Sn$_{5}$Si$_{3}$Ge$_{2}$ (space group R3m)
functional: GFN1-xTB (tight binding)
volume of the unit cell (hexagonal axes): 838.6 Å³
number of atoms in the cell: 30

Zr$_{8}$Ru$_{3}$Zn (space group P4/mmm)
functional: r²SCAN
cell volume V (Z = 1): 232.9 Å³
volume per atom: 19.41 Å³

Cs$_{2}$TiSnW$_{2}$O$_{8}$(AsO$_{4}$)$_{2}$ (space group P3)
functional: r²SCAN
unit cell volume (24 atoms): 433.9 Å³

Cu$_{2}$SiTe$_{3}$ (space group Cc)
functional: GGA-PBEsol
volume of the unit cell: 608.8 Å³
number of atoms in the cell: 24
volume per atom: 25.37 Å³

Ce3Ge2Si (space group Cmcm)
functional: r²SCAN
unit cell volume: 607.9 Å³
number of atoms in the cell: 24
volume per atom: 25.33 Å³

CrTi3O8 (space group Cmmm)
functional: r²SCAN
unit-cell volume (24 atoms): 243.8 Å³

beta-Li3N (space group P63/mmc)
functional: GGA-PBE
cell volume (Z = 2): 69.44 Å³
volume per atom: 8.680 Å³

Cs$_{2}$KGaBr$_{6}$ (space group Fm$\bar{3}$m)
functional: r²SCAN+rVV10
conventional cell volume (Z = 4): 1398 Å³
volume per atom: 34.96 Å³

BaAg$_{2}$ZrTeS$_{2}$Se (space group P1)
functional: GGA-PBEsol
unit cell volume: 212.4 Å³
number of formula units Z: 1

Cu$_{6}$InGa (space group P$\bar{6}$m2)
functional: PET-MAD-S 1.6 (machine-learned potential)
unit cell volume: 103.9 Å³
number of formula units Z: 1
volume per atom: 12.99 Å³

KNOF$_{2}$ (space group Pnma)
functional: SevenNet-0 (machine-learned potential)
remark: doubtful: it relaxed to a cell whose proportions differ from the given one's by over 8%
unit cell volume: 352.2 Å³
number of atoms in the cell: 20
volume per atom: 17.61 Å³

Ta$_{2}$W$_{5}$ (space group R$\bar{3}$m)
functional: r²SCAN
volume of the unit cell (hexagonal axes): 343.8 Å³
number of formula units Z: 3

ScTiN2 (space group Pmmn)
functional: RPBE
unit cell volume (8 atoms): 85.42 Å³

Rb$_{3}$NbO$_{4}$ (space group Pnma)
functional: HSE
unit cell volume: 713.3 Å³
number of atoms in the cell: 32

hexagonal LiO (space group P6$_{3}$/mmc)
functional: LDA
conventional cell volume (8 atoms): 61.55 Å³
volume per atom: 7.694 Å³

SrPdZnGa$_{2}$ (space group I$\bar{4}$m2)
functional: r²SCAN
cell volume V: 202.1 Å³
number of atoms in the cell: 10

Y$_{6}$FeBi$_{2}$ (space group P$\bar{6}$2m)
functional: r²SCAN+rVV10
unit cell volume (Z = 1): 252.9 Å³

Y$_{2}$Sc$_{2}$GaN$_{5}$ (space group R3m)
functional: PET-OMat-S (machine-learned potential)
volume of the unit cell (hexagonal axes, 30 atoms): 373.0 Å³

Ni$_{6}$CuCo (space group P4/mmm)
functional: GGA-PBEsol
unit cell volume: 83.86 Å³
number of atoms in the cell: 8

Nb$_{2}$CN (space group R$\bar{3}$m)
functional: PET-OMat-S (machine-learned potential)
volume of the unit cell (hexagonal axes, 12 atoms): 135.9 Å³

anatase (TiO$_{2}$)
functional: r²SCAN+rVV10
unit cell volume: 135.8 Å³
number of formula units Z: 4

CaHfAu$_{10}$ (space group P6/mmm)
functional: PET-OMat-S (machine-learned potential)
unit cell volume: 246.1 Å³
number of formula units Z: 1

Sc$_{2}$Al (space group P6$_{3}$/mmc)
functional: r²SCAN
conventional cell volume (6 atoms): 127.6 Å³

Mo$_{2}$N (space group P6$_{3}$/mmc)
functional: r²SCAN
unit cell volume (6 atoms): 72.09 Å³

YZr$_{2}$Rh$_{3}$ (space group P4/mmm)
functional: GGA-PBEsol
unit cell volume (Z = 1): 108.4 Å³

TaNbC (space group Pnma)
functional: r²SCAN
unit cell volume: 166.9 Å³
number of atoms in the cell: 12

Si18S35 (space group P1)
functional: r²SCAN+rVV10
unit cell volume: 1155 Å³
number of formula units Z: 1
volume per atom: 21.80 Å³

Ir3Si (space group Pm-3m)
functional: r²SCAN
unit-cell volume: 55.23 Å³
number of atoms in the cell: 4

ZnI$_{2}$ (space group P$\bar{3}$m1)
functional: r²SCAN+rVV10
volume of the conventional unit cell (Z = 1): 95.51 Å³
volume per atom: 31.84 Å³

Ta$_{4}$C$_{3}$SCl (space group P3m1)
functional: r²SCAN
cell volume V (18 atoms): 250.6 Å³

SnWSe$_{4}$ (space group P2/m)
functional: rev-vdW-DF2
volume of the conventional unit cell: 143.8 Å³
number of atoms in the cell: 6

Cs2GeP2O7 (space group Pba2)
functional: r²SCAN
conventional cell volume (24 atoms): 429.4 Å³